{"formula": "LuAu2GaS4", "sg": "I-4", "xc": "PET-OMat-S (machine-learned potential)", "conventional cell volume (Z = 2) [Å³]": 377.1, "volume per atom [Å³]": 23.57}
{"formula": "Sc4Pt2CuCd", "sg": "C2/m", "xc": "r²SCAN+SOC", "conventional cell volume [Å³]": 292.2, "number of formula units Z": 2}
{"formula": "Zr2PtGe2", "sg": "C2/m", "xc": "DFT-r2SCAN", "volume of the conventional unit cell (20 atoms) [Å³]": 362.8}
{"formula": "AuLiCuPSe4", "sg": "I-4", "xc": "r²SCAN+SOC", "volume of the unit cell [Å³]": 355.0, "number of formula units Z": 2}
{"formula": "Lu2CCl2", "sg": "R-3m", "xc": "r²SCAN+D3(BJ)", "cell volume (hexagonal axes) [Å³]": 301.4, "number of atoms in the cell": 15, "volume per atom [Å³]": 20.09}
{"formula": "Ti6AuPd", "sg": "Pm-3", "xc": "rev-vdW-DF2", "unit cell volume (Z = 1) [Å³]": 128.5}
{"formula": "Ba6SnO8", "sg": "Fm-3m", "xc": "DFT-HSE06", "unit cell volume (Z = 4) [Å³]": 1242}
{"formula": "Li2BiNbS6", "sg": "R3", "xc": "SevenNet-l3i5 (machine-learned potential)", "unit-cell volume (hexagonal axes, Z = 3) [Å³]": 626.4, "volume per atom [Å³]": 20.88}
{"formula": "Ge4C", "sg": "R3m", "xc": "r²SCAN+SOC", "conventional cell volume (hexagonal axes, 30 atoms) [Å³]": 552.3, "volume per atom [Å³]": 18.41}
{"formula": "VRuCoSi3", "sg": "R3m", "xc": "N12", "unit-cell volume (hexagonal axes, Z = 3) [Å³]": 247.1, "volume per atom [Å³]": 13.73}
{"formula": "copper tungstate", "sg": "I4_1/a", "xc": "r²SCAN+U", "unit cell volume [Å³]": 535.2, "number of atoms in the cell": 48}
{"formula": "V4GaC2As", "sg": "P-6m2", "xc": "DFT-r2SCAN", "volume of the unit cell [Å³]": 94.39, "number of atoms in the cell": 8}
{"formula": "Ti2InSi", "sg": "P4/mmm", "xc": "DFT-r2SCAN", "unit-cell volume [Å³]": 66.38, "number of atoms in the cell": 4}
{"formula": "Ti2GaN", "sg": "R3m", "xc": "DFT-r2SCAN", "cell volume (hexagonal axes, 12 atoms) [Å³]": 154.9}
{"formula": "CuCdAlO3", "sg": "Cm", "xc": "DFT-PBEsol", "conventional cell volume [Å³]": 147.5, "number of atoms in the cell": 12}
{"formula": "SrThF4", "sg": "I4/mcm", "xc": "DFT-r2SCAN", "cell volume (Z = 4) [Å³]": 406.3, "volume per atom [Å³]": 16.93}
{"formula": "Heusler MgNi2Sn", "xc": "SevenNet-l3i5 (machine-learned potential)", "volume of the unit cell [Å³]": 233.6, "number of formula units Z": 4}
{"formula": "CsCl-type LiHg", "sg": "Pm-3m", "xc": "PET-OMAD-S (machine-learned potential)", "unit-cell volume [Å³]": 34.41, "number of atoms in the cell": 2, "volume per atom [Å³]": 17.20}
{"formula": "SrZn15SnGe15Sb32", "sg": "P-4", "xc": "HSEsol", "unit-cell volume (Z = 1) [Å³]": 1846}
{"formula": "FeCo6Ga", "sg": "P-6m2", "xc": "DFT-r2SCAN", "cell volume [Å³]": 89.60, "number of atoms in the cell": 8}
{"formula": "Cs2LiScCl6", "sg": "Fm-3m", "xc": "DFT-r2SCAN", "unit cell volume (Z = 4) [Å³]": 1084}
{"formula": "AgBa2Fe2N3", "sg": "Cc", "xc": "DFT-HSE06", "conventional cell volume [Å³]": 586.3, "number of formula units Z": 4}
{"formula": "Ga2BiP", "sg": "I-42d", "xc": "HSE06+D3", "cell volume V [Å³]": 388.6, "number of atoms in the cell": 16}
{"formula": "Pd2Pt2SiGe3", "sg": "Pm", "xc": "MACE-MPA-0 (machine-learned potential)", "volume of the conventional unit cell [Å³]": 129.6, "number of formula units Z": 1}